First-principles data

Compound; Space group; Method; Result
tetragonal In2Pt2TiHfLi2; P-4m2; r²SCAN; "volume of the unit cell 131.3 Å³; number of formula units Z 1"
hexagonal AcTeF; P-6m2; r2SCAN+rVV10; unit cell volume (Z = 1) 78.96 Å³
hexagonal NbAuNa2O4; P-6m2; MACE-MPA-0 (machine-learned potential); "unit cell volume 125.4 Å³; number of formula units Z 1; volume per atom 15.67 Å³"
brucite MgO2H2; P-3m1; GGA-PBEsol; "unit cell volume 39.35 Å³; number of formula units Z 1"
rhombohedral NiMnLa2O6; -; r²SCAN; unit cell volume (hexagonal axes, 30 atoms) 346.4 Å³
trigonal TaNa3I2F6; P-3; r2SCAN+rVV10; "unit cell volume 248.8 Å³; number of atoms in the cell 12; volume per atom 20.73 Å³"
cubic Au; Fm-3m; PET-MAD-S 1.6 (machine-learned potential); "unit-cell volume 71.28 Å³; number of atoms in the cell 4"
monoclinic ZrHfSr2O6; C2/m; GGA-PBE; "unit cell volume 281.1 Å³; number of formula units Z 2"
orthorhombic BeLuKS3; Cmcm; r²SCAN; conventional cell volume (Z = 4) 543.4 Å³
monoclinic CdSbSe2I; C2/m; r²SCAN; "unit cell volume 594.8 Å³; number of formula units Z 4"
PbIn4Te7; Pmn21; r2SCAN+rVV10; "conventional cell volume 901.0 Å³; number of atoms in the cell 24"
trigonal TaTiCS2; P3m1; r2SCAN+rVV10; "volume of the unit cell 76.75 Å³; number of atoms in the cell 5"
monoclinic HfCaO; Cm; r²SCAN; "volume of the conventional unit cell 2608 Å³; number of atoms in the cell 156"
monoclinic FeMnNaF7; C2/c; r2SCAN+U; unit cell volume (Z = 4) 566.8 Å³
tetragonal Pb4CdSe5; I-4m2; GFN1-xTB (tight binding); conventional cell volume (Z = 2) 710.4 Å³
orthorhombic ZnSrF4; Cmcm; GGA-PBEsol; volume of the unit cell (24 atoms) 340.2 Å³